Calculated properties

rev-vdW-DF2 run on alpha-mercury sulfide finished: volume of the unit cell (6 atoms) = 144.9 Å³
r²SCAN run on Ba2Cu2HfS5 (barium copper hafnium sulfide) [C2/m] finished: volume of the unit cell (20 atoms) = 444.5 Å³
EAM (force field) run on L12 Fe3Pt [Pm-3m] finished: volume of the unit cell = 47.73 Å³, number of atoms in the cell = 4, volume per atom = 11.93 Å³
HISS run on Rb2Ge2SbBi [Cm] finished: volume of the unit cell (12 atoms) = 417.1 Å³, volume per atom = 34.76 Å³
optB88-vdW run on sulphur dioxide (SO2) [Aea2] finished: volume of the unit cell (Z = 4) = 206.2 Å³
GGA-PBEsol run on Ge11Si5 [P3m1] finished: volume of the unit cell = 349.1 Å³, number of formula units Z = 1
r2SCAN+U run on Bi4W2TeO15 [P1] finished: volume of the unit cell = 586.1 Å³, number of formula units Z = 2
MACE-MPA-0 (machine-learned potential) run on RuCo2PtSi8 [P2/m] finished: volume of the unit cell = 172.0 Å³, number of atoms in the cell = 12, volume per atom = 14.33 Å³